Formula	Symmetry	System	experiment	Functional	Remark	Result
Cr₂In	I4/mmm, No. 139	-	-	DFT (r2SCAN)	-	average DOS within approximately ±0.2 eV of the Fermi level 0.781 states/eV per atom; mean magnitude of the group velocity on the Fermi surface 3.340 10⁵ m/s
CoHfRuSc	F-43m, No. 216	-	-	vdW-DF3-opt1	-	average DOS within approximately ±0.2 eV of the Fermi level 0.438 states/eV per atom; mean magnitude of the group velocity on the Fermi surface 3.769 10⁵ m/s
CuOY₃	P4/mbm, No. 127	-	-	LAK	-	average DOS within approximately ±0.2 eV of the Fermi level 0.698 states/eV per atom
SrCa3Ge4	Cm	-1% uniaxial strain along [100]	-	DFT (r2SCAN)	-	average DOS within approximately ±0.2 eV of the Fermi level 0.353 states/eV per atom; strain energy Es 0.674 meV per atom; uniaxial stress (+ tensile, − compressive) -0.902 GPa
Ru₃Zr₅	P4/mmm, No. 123	under uniaxial strain of -2.25% in the [110] direction, other dimensions fixed	-	r2SCAN+SOC	-	average DOS within approximately ±0.2 eV of the Fermi level 0.633 states/eV per atom; strain energy Es 7.488 meV per atom; uniaxial stress (+ tensile, − compressive) -5.909 GPa
AlB₆Nb₂	P6/mmm, No. 191	-	-	BEEF-vdW	-	average DOS within approximately ±0.2 eV of the Fermi level 0.255 states/eV per atom
GaTi₃Zn₂	Cmmm, No. 65	(100) facet, 5.9-Å-thick slab	-	hybrid DFT (HSE06)	-	average DOS within approximately ±0.2 eV of the Fermi level 0.654 states/eV per atom
Al₄CuNi₅	P4/mmm, No. 123	(110) facet, 8.1-Å-thick slab	-	HSEsol	doubtful	average DOS within approximately ±0.2 eV of the Fermi level 0.344 states/eV per atom
RhTa	P2₁/m, No. 11	-	-	SG4	-	average DOS within approximately ±0.2 eV of the Fermi level 0.665 states/eV per atom; mean magnitude of the group velocity on the Fermi surface 4.697 10⁵ m/s; unscreened plasma energy averaged over polarisation directions 5.416 eV; ρ × λ (directional average) 9.317 10⁻¹⁶ Ω m²; total-energy difference E − E_P4/mmm 13.62 meV per atom
L10 FeNi	-	-2.4% uniaxial strain parallel to [001]	unstrained Fe0.5Ni0.5 (alloy, Fm-3m): ordered moment = 2.6 μB (for Fe, neutron diffraction and magnetometry)	WC	-	average DOS within approximately ±0.2 eV of the Fermi level 0.647 states/eV per atom; mean magnitude of the group velocity on the Fermi surface 4.372 10⁵ m/s; electron spin polarization in an energy window around EF -33.51 %; maximum site-projected spin moment 2.569 Bohr magnetons
MgScCu2	Fm-3m	(110) surface, 4.5 Å film	-	r2SCAN+D3(BJ)	-	average DOS within approximately ±0.2 eV of the Fermi level 1.014 states/eV per atom
LaZr₃	Pmm2, No. 25	-	-	hybrid DFT (HSE06)	-	average DOS within approximately ±0.2 eV of the Fermi level 0.924 states/eV per atom; mean magnitude of the group velocity on the Fermi surface 2.940 10⁵ m/s